Calculated properties

## B2 WMo (space group Pm-3m)
vdW-DF2 results
unit-cell volume: 33.79 Å³
number of formula units Z: 1

## zinc-blende BP (space group F-43m)
GFN1-xTB (tight binding) results
unit-cell volume: 95.75 Å³
number of formula units Z: 4

## AgLaO2 (space group R-3m)
GGA-PBEsol results
unit-cell volume (hexagonal axes, Z = 3): 227.3 Å³
volume per atom: 18.94 Å³

## Br3HfRb (space group P6_3/mmc)
GGA-PBEsol results
unit-cell volume (10 atoms): 301.6 Å³

## Ag6Cl8Cu (space group P-1)
r2SCAN+U+rVV10 results
unit-cell volume: 344.8 Å³
number of atoms in the cell: 15

## Ag2CaO2 (space group I4_1/amd)
r²SCAN results
unit-cell volume: 306.8 Å³
number of atoms in the cell: 20

## F6NiW (space group R-3)
HSEsol results
unit-cell volume (hexagonal axes): 309.3 Å³
number of atoms in the cell: 24
volume per atom: 12.89 Å³

## hcp Cd
SevenNet-0 (machine-learned potential) results
unit-cell volume: 45.94 Å³
number of atoms in the cell: 2

## BaMn2Sn2 (space group I4/mmm)
vdW-DF-cx results
unit-cell volume (Z = 2): 245.1 Å³

## PbSnTe3Tl2 (space group Cm)
DFT-LDA results
unit-cell volume: 453.7 Å³
number of formula units Z: 2

## Ge2Ni2PdV (space group P4mm)
GGA-PBEsol results
unit-cell volume (Z = 1): 78.65 Å³

## Mn2PdRh9 (space group P4/mmm)
r²SCAN results
unit-cell volume (Z = 1): 165.7 Å³

## As3PSn2Zn2 (space group Pc)
r2SCAN+rVV10 results
unit-cell volume: 388.3 Å³
number of atoms in the cell: 16

## GeHfNbO8Si (space group I-4m2)
DFT-LDA results
unit-cell volume: 259.0 Å³
number of formula units Z: 2
volume per atom: 10.79 Å³

## NaFeI4 (space group I-4)
r²SCAN results
remark: not the ground state
unit-cell volume (Z = 2): 551.6 Å³
volume per atom: 45.97 Å³

## Br2Ni (space group Pa-3)
HSE results
remark: not the ground state; doubtful
unit-cell volume: 240.4 Å³
number of formula units Z: 4